With r2SCAN, we obtain for V4Fe2Si5 in Ibam (at 300 K) (remark: metallic, and in good metals electrons carry most of the heat; the lattice part leaves out scattering by electrons, so may be too high) a phononic part of the thermal conductivity of 9.6 W/mK, an isotopically pure lattice thermal conductivity of 9.7 W/mK, a κL at 100 nm grain size of 6.2 W/mK, a lattice thermal diffusivity (D_lat) of 3.4 mm²/s, a volumetric specific heat at constant volume of 2.85 MJ/(m³ K) and a heat-capacity-weighted relative anharmonic linewidth (% of phonon frequency) of 0.85. With r2SCAN+U, we obtain for Ni5O8 in R-3m (at 300 K) a κL along a of 39 W/mK, a κL,b of 39 W/mK and a κ_lat (c axis) of 13 W/mK. With r2SCAN, we obtain for TiRu₇O₁₆ in Immm, No. 71 (temp. 600 K) a κL along a of 6.4 W/mK, a κL,b of 6.5 W/mK and a κ_lat (c axis) of 8.0 W/mK. With r2SCAN, we obtain for AgPN₂ in I4̄2d, No. 122 (temp. 600 K) a κL along a of 7.2 W/mK, a κL,b of 7.2 W/mK and a κ_lat (c axis) of 7.0 W/mK. Calculations on SrPdO₃ in Cmcm, No. 63 (temp. 600 K) with r2SCAN yield a κL along a of 18 W/mK, a κL,b of 6.5 W/mK and a κ_lat (c axis) of 10 W/mK. Calculations on MnTeSe₄ in C2/m, No. 12 (temp. 600 K) with r2SCAN+rVV10 (remark: metallic, and in good metals electrons carry most of the heat; the lattice part leaves out scattering by electrons, so may be too high) yield a phononic part of the thermal conductivity of 2.5 W/mK, an isotopically pure lattice thermal conductivity of 2.5 W/mK, a κL at 100 nm grain size of 2.0 W/mK, a lattice thermal diffusivity (D_lat) of 1.5 mm²/s, a volumetric specific heat at constant volume of 1.69 MJ/(m³ K) and a heat-capacity-weighted relative anharmonic linewidth (% of phonon frequency) of 3.9. Calculations on HfTi₃O₈ in P1̄, No. 2 (temp. 600 K) with r2SCAN yield a κL along a of 2.6 W/mK, a κL,b of 2.5 W/mK and a κ_lat (c axis) of 2.8 W/mK. With r2SCAN, we obtain for MgCdGe₂P₄ in I4̄, No. 82 (temp. 300 K) a phononic part of the thermal conductivity of 14 W/mK, an isotopically pure lattice thermal conductivity of 14 W/mK, a κL at 100 nm grain size of 5.0 W/mK, a lattice thermal diffusivity (D_lat) of 8.3 mm²/s, a volumetric specific heat at constant volume of 1.64 MJ/(m³ K) and a heat-capacity-weighted relative anharmonic linewidth (% of phonon frequency) of 0.73. With r2SCAN, we obtain for La₆IrO₁₂ in R3̄, No. 148 (temp. 600 K) a κL along a of 2.1 W/mK, a κL,b of 2.1 W/mK and a κ_lat (c axis) of 2.5 W/mK. With r2SCAN+U, we obtain for Co₂FeSnO₆ in R3, No. 146 (temp. 600 K) a phononic part of the thermal conductivity of 6.4 W/mK, an isotopically pure lattice thermal conductivity of 6.4 W/mK, a κL at 100 nm grain size of 4.3 W/mK, a lattice thermal diffusivity (D_lat) of 1.7 mm²/s, a volumetric specific heat at constant volume of 3.71 MJ/(m³ K) and a heat-capacity-weighted relative anharmonic linewidth (% of phonon frequency) of 2.8. With r2SCAN+U, we obtain for Ac₂NiO₄ in I4/mmm, No. 139 (temp. 300 K) a κL along a of 3.1 W/mK, a κL,b of 3.1 W/mK and a κ_lat (c axis) of 3.1 W/mK. Calculations on MgS (magnesium sulfide) in R3m, No. 160 (temp. 300 K) with r2SCAN yield a phononic part of the thermal conductivity of 34 W/mK, an isotopically pure lattice thermal conductivity of 36 W/mK, a κL at 100 nm grain size of 18 W/mK, a lattice thermal diffusivity (D_lat) of 21 mm²/s, a volumetric specific heat at constant volume of 1.60 MJ/(m³ K) and a heat-capacity-weighted relative anharmonic linewidth (% of phonon frequency) of 0.63. With r2SCAN+rVV10, we obtain for LaGaSe₂ in Cm, No. 8 (temp. 300 K) a κL along a of 2.2 W/mK, a κL,b of 2.6 W/mK and a κ_lat (c axis) of 2.5 W/mK. Calculations on Zr5Te4 in I4/m (at 600 K) with r2SCAN (remark: metallic, and in good metals electrons carry most of the heat; by r2SCAN, their part is 8.9 W/(m K) at 300 K; the lattice part leaves out scattering by electrons, so may be too high) yield a phononic part of the thermal conductivity of 2.5 W/mK, an isotopically pure lattice thermal conductivity of 2.5 W/mK, a κL at 100 nm grain size of 1.9 W/mK, a lattice thermal diffusivity (D_lat) of 1.5 mm²/s, a volumetric specific heat at constant volume of 1.61 MJ/(m³ K) and a heat-capacity-weighted relative anharmonic linewidth (% of phonon frequency) of 1.5. With r2SCAN+U, we obtain for BaFeRhO₆ in P312, No. 149 (temp. 600 K) a phononic part of the thermal conductivity of 2.9 W/mK, an isotopically pure lattice thermal conductivity of 2.9 W/mK, a κL at 100 nm grain size of 2.5 W/mK, a lattice thermal diffusivity (D_lat) of 1.1 mm²/s, a volumetric specific heat at constant volume of 2.72 MJ/(m³ K) and a heat-capacity-weighted relative anharmonic linewidth (% of phonon frequency) of 3.5. With r2SCAN+U, we obtain for Mg₂FeTeO₆ in P1, No. 1 (temp. 300 K) a κL along a of 8.2 W/mK, a κL,b of 7.9 W/mK and a κ_lat (c axis) of 7.8 W/mK. With r2SCAN, we obtain for Mg₂Rh₃O₈ in C2/m, No. 12 (temp. 300 K) a phononic part of the thermal conductivity of 10 W/mK, an isotopically pure lattice thermal conductivity of 10 W/mK, a κL at 100 nm grain size of 7.1 W/mK, a lattice thermal diffusivity (D_lat) of 3.8 mm²/s, a volumetric specific heat at constant volume of 2.76 MJ/(m³ K) and a heat-capacity-weighted relative anharmonic linewidth (% of phonon frequency) of 1.2. With r2SCAN, we obtain for Ti₃O₃N₂ in Cmc2₁, No. 36 (temp. 300 K) a κL along a of 9.1 W/mK, a κL,b of 7.5 W/mK and a κ_lat (c axis) of 8.5 W/mK. Calculations on PbPa₂O₆ in P3̄m1, No. 164 (temp. 300 K) with r2SCAN yield a κL along a of 3.3 W/mK, a κL,b of 3.3 W/mK and a κ_lat (c axis) of 2.3 W/mK. Calculations on CaNb₂O₄ in Pbcm, No. 57 (temp. 600 K) with r2SCAN yield a phononic part of the thermal conductivity of 12 W/mK, an isotopically pure lattice thermal conductivity of 12 W/mK, a κL at 100 nm grain size of 8.5 W/mK, a lattice thermal diffusivity (D_lat) of 3.9 mm²/s, a volumetric specific heat at constant volume of 3.05 MJ/(m³ K) and a heat-capacity-weighted relative anharmonic linewidth (% of phonon frequency) of 1.3. With r2SCAN, we obtain for CaSnO3 in R-3 (at 300 K) a phononic part of the thermal conductivity of 12 W/mK, an isotopically pure lattice thermal conductivity of 13 W/mK, a κL at 100 nm grain size of 6.8 W/mK, a lattice thermal diffusivity (D_lat) of 5.1 mm²/s, a volumetric specific heat at constant volume of 2.42 MJ/(m³ K) and a heat-capacity-weighted relative anharmonic linewidth (% of phonon frequency) of 1.5. As measured, CaSnO3 (Pnma) has a thermal conductivity of 0.0302 W/(cm K) (ceramic, 317.9 K, sample density 5.08 g/cm3, water absorption 0.57%, longitudinal heat flow). With r2SCAN, we obtain for Tl₂Ni₃Se₄ in Fmmm, No. 69 (temp. 300 K) a phononic part of the thermal conductivity of 0.63 W/mK, an isotopically pure lattice thermal conductivity of 0.64 W/mK, a κL at 100 nm grain size of 0.60 W/mK, a lattice thermal diffusivity (D_lat) of 0.36 mm²/s, a volumetric specific heat at constant volume of 1.74 MJ/(m³ K) and a heat-capacity-weighted relative anharmonic linewidth (% of phonon frequency) of 6.1. Calculations on Ba₄BiSbO in I4mm, No. 107 (temp. 600 K) with r2SCAN+rVV10 yield a κL along a of 0.77 W/mK, a κL,b of 0.77 W/mK and a κ_lat (c axis) of 0.49 W/mK. With r2SCAN, we obtain for AgPdF₄ in C2/m, No. 12 (temp. 300 K) a κL along a of 1.2 W/mK, a κL,b of 1.9 W/mK and a κ_lat (c axis) of 3.2 W/mK.